## Cr3PdN (space group P-4m2)
r²SCAN results
cell volume (5 atoms): 62.75 Å³

## Co$_{2}$InSn (space group #225)
r²SCAN results
unit cell volume (16 atoms): 239.8 Å³